Calculated properties

1. Ni2AlP in No. 14: DFT (r2SCAN) unscreened plasma energy of free electrons 3.82 eV, least unscreened plasma energy over polarisations 3.47 eV, lowest plasmon 20.61 eV, sunlight absorbed by an opaque piece 47 %, daylight through a 10 nm film 26 %, width of hyperbolic range 0.00 eV